Computed values

tetragonal TiMnIrAl (space group I-4m2, No. 119); r²SCAN; number of 3d electrons per titanium atom in filled states: 2.9; normalized first moment of the occupied Ti 3d projected density of states about the VBM: -2.43 eV; number of 3d electrons per manganese atom in filled states: 5.7; normalized first moment of the occupied Mn 3d projected density of states about the VBM: -2.99 eV; number of 5d electrons per iridium atom in filled states: 8.0; normalized first moment of the occupied Ir 5d projected density of states about the VBM: -3.57 eV
hexagonal V5Ge3C (space group P6_3/mcm, No. 193); r²SCAN; number of 2p electrons per carbon atom in filled states: 3.2; normalized first moment of the occupied C 2p projected density of states about EF: -4.61 eV
Ba2NiTeO6 (space group R-3m); r2SCAN+U; number of 5p electrons per tellurium atom in filled states: 1.2; normalized first moment of the occupied Te 5p projected density of states about the VBM: -5.26 eV; number of 2p electrons per oxygen atom in filled states: 5.2; normalized first moment of the occupied O 2p projected density of states about the VBM: -2.15 eV
C18H32CdN6O8 (space group C2); r2SCAN+rVV10; number of 2p electrons per nitrogen atom in filled states: 3.9; normalized first moment of the occupied N 2p projected density of states about the VBM: -4.89 eV; number of 1s electrons per hydrogen atom in filled states: 0.7; normalized first moment of the occupied H 1s projected density of states about the VBM: -5.27 eV; number of 4d electrons per cadmium atom in filled states: 10; normalized first moment of the occupied Cd 4d projected density of states about the VBM: -5.72 eV
monoclinic Sc6Sn2BiTe3 (space group C2/m, No. 12); r2SCAN+rVV10; number of 6s electrons per bismuth atom in filled states: 1.7; normalized first moment of the occupied Bi 6s projected density of states about EF: -11.45 eV; number of 6p electrons per bismuth atom in filled states: 4.0; normalized first moment of the occupied Bi 6p projected density of states about EF: -2.85 eV; number of 5s electrons per tellurium atom in filled states: 1.7; normalized first moment of the occupied Te 5s projected density of states about EF: -12.49 eV
monoclinic Na2YInO4 (space group P2/m, No. 10); r²SCAN; number of 2p electrons per oxygen atom in filled states: 5.1; normalized first moment of the occupied O 2p projected density of states about the VBM: -1.12 eV
monoclinic La3Ag2Au4 (space group C2/m, No. 12); r²SCAN; number of 5d electrons per lanthanum atom in filled states: 2.2; normalized first moment of the occupied La 5d projected density of states about EF: -2.52 eV; number of 4f electrons per lanthanum atom in filled states: 0.2; normalized first moment of the occupied La 4f projected density of states about EF: -2.15 eV; number of 4d electrons per silver atom in filled states: 9.8; normalized first moment of the occupied Ag 4d projected density of states about EF: -5.03 eV
orthorhombic MgPtGe2 (space group Cmcm, No. 63); r²SCAN; number of 5d electrons per platinum atom in filled states: 9.0; normalized first moment of the occupied Pt 5d projected density of states about EF: -4.51 eV; number of 4s electrons per germanium atom in filled states: 1.6; normalized first moment of the occupied Ge 4s projected density of states about EF: -8.90 eV; number of 4p electrons per germanium atom in filled states: 3.0; normalized first moment of the occupied Ge 4p projected density of states about EF: -4.23 eV
monoclinic La2Rh2Sn3 (space group C2/m, No. 12); r²SCAN; number of 5s electrons per tin atom in filled states: 1.3; normalized first moment of the occupied Sn 5s projected density of states about EF: -7.72 eV; number of 5p electrons per tin atom in filled states: 2.6; normalized first moment of the occupied Sn 5p projected density of states about EF: -2.98 eV
triclinic C24H18BrCo2KO8 (space group P-1, No. 2); r2SCAN+rVV10; number of 3p electrons per potassium atom in filled states: 6.0; normalized first moment of the occupied K 3p projected density of states about the VBM: -11.67 eV; number of 3d electrons per cobalt atom in filled states: 7.5; normalized first moment of the occupied Co 3d projected density of states about the VBM: -1.64 eV; number of 1s electrons per hydrogen atom in filled states: 0.6; normalized first moment of the occupied H 1s projected density of states about the VBM: -6.74 eV
orthorhombic Pd2AgAs (space group Cmcm, No. 63); r²SCAN; number of 4d electrons per palladium atom in filled states: 9.2; normalized first moment of the occupied Pd 4d projected density of states about EF: -3.30 eV; number of 4d electrons per silver atom in filled states: 9.8; normalized first moment of the occupied Ag 4d projected density of states about EF: -4.63 eV; number of 4s electrons per arsenic atom in filled states: 1.7; normalized first moment of the occupied As 4s projected density of states about EF: -11.86 eV
orthorhombic CrPS3 (space group Pnma, No. 62); r2SCAN+rVV10; number of 3d electrons per chromium atom in filled states: 4.8; normalized first moment of the occupied Cr 3d projected density of states about the VBM: -2.14 eV; number of 3p electrons per phosphorus atom in filled states: 2.8; number of 3p electrons per sulfur atom in filled states: 4.5; normalized first moment of the occupied S 3p projected density of states about the VBM: -3.41 eV
Nd2CoGe2 (space group C2/m); r²SCAN; number of 4p electrons per germanium atom in filled states: 3.0; normalized first moment of the occupied Ge 4p projected density of states about EF: -2.47 eV
tetragonal Ba2MgAg4Ge3 (space group P-4m2, No. 115); r²SCAN; number of 4p electrons per germanium atom in filled states: 3.6; normalized first moment of the occupied Ge 4p projected density of states about EF: -2.15 eV
tetragonal BaLaIn (space group P4/nmm, No. 129); r²SCAN; number of 5p electrons per barium atom in filled states: 5.9; normalized first moment of the occupied Ba 5p projected density of states about EF: -14.50 eV; number of 5d electrons per lanthanum atom in filled states: 2.2; normalized first moment of the occupied La 5d projected density of states about EF: -1.32 eV; number of 4f electrons per lanthanum atom in filled states: 0.1; normalized first moment of the occupied La 4f projected density of states about EF: -0.69 eV
trigonal CsLuNb6Cl18 (space group P-31c, No. 163); r²SCAN; number of 5p electrons per cesium atom in filled states: 6.0; normalized first moment of the occupied Cs 5p projected density of states about the VBM: -8.91 eV; number of 5d electrons per lutetium atom in filled states: 1.6; number of 4f electrons per lutetium atom in filled states: 14; normalized first moment of the occupied Lu 4f projected density of states about the VBM: -5.50 eV; number of 4d electrons per niobium atom in filled states: 3.8
cubic ScPd2Sb (space group Fm-3m, No. 225); r²SCAN; number of 3d electrons per scandium atom in filled states: 1.8; normalized first moment of the occupied Sc 3d projected density of states about EF: -2.86 eV; number of 4d electrons per palladium atom in filled states: 9.4; normalized first moment of the occupied Pd 4d projected density of states about EF: -3.60 eV; number of 5s electrons per antimony atom in filled states: 1.5; normalized first moment of the occupied Sb 5s projected density of states about EF: -10.53 eV
Ti3Ru2 (space group P4/mmm); r²SCAN; number of 3d electrons per titanium atom in filled states: 2.8; normalized first moment of the occupied Ti 3d projected density of states about EF: -2.04 eV; number of 4d electrons per ruthenium atom in filled states: 7.4; normalized first moment of the occupied Ru 4d projected density of states about EF: -2.94 eV
monoclinic Rb3Pa2UAs6 (space group C2/m, No. 12); r2SCAN+rVV10; number of 4p electrons per rubidium atom in filled states: 6.0; normalized first moment of the occupied Rb 4p projected density of states about the VBM: -11.20 eV; number of 6d electrons per protactinium atom in filled states: 2.9; number of 5f electrons per protactinium atom in filled states: 1.6; normalized first moment of the occupied Pa 5f projected density of states about the VBM: -0.61 eV; number of 6d electrons per uranium atom in filled states: 2.7
tetragonal SrAu2Al2 (space group I4/mmm, No. 139); r²SCAN; number of 5d electrons per gold atom in filled states: 9.6; normalized first moment of the occupied Au 5d projected density of states about EF: -5.37 eV; number of 3p electrons per aluminum atom in filled states: 2.4; normalized first moment of the occupied Al 3p projected density of states about EF: -3.32 eV
Sc5RuCu4 (space group P4/mmm); r²SCAN; number of 3d electrons per scandium atom in filled states: 1.9; normalized first moment of the occupied Sc 3d projected density of states about EF: -1.95 eV; number of 4d electrons per ruthenium atom in filled states: 7.6; normalized first moment of the occupied Ru 4d projected density of states about EF: -2.05 eV; number of 3d electrons per copper atom in filled states: 9.7; normalized first moment of the occupied Cu 3d projected density of states about EF: -3.37 eV
hexagonal Cu6GeNbS8 (space group P6_3mc, No. 186); r²SCAN; number of 3d electrons per copper atom in filled states: 9.7; normalized first moment of the occupied Cu 3d projected density of states about EF: -2.13 eV; number of 4s electrons per germanium atom in filled states: 1.3; normalized first moment of the occupied Ge 4s projected density of states about EF: -10.34 eV; number of 4p electrons per germanium atom in filled states: 2.1; number of 4d electrons per niobium atom in filled states: 4.2
tetragonal MnPd6Sn (space group P4/mmm, No. 123); r²SCAN; number of 5p electrons per tin atom in filled states: 2.4; normalized first moment of the occupied Sn 5p projected density of states about EF: -4.27 eV
Cu2O3 (space group Fdd2); r²SCAN; number of 3d electrons per copper atom in filled states: 9.0; normalized first moment of the occupied Cu 3d projected density of states about the VBM: -2.97 eV; number of 2p electrons per oxygen atom in filled states: 4.9; normalized first moment of the occupied O 2p projected density of states about the VBM: -3.32 eV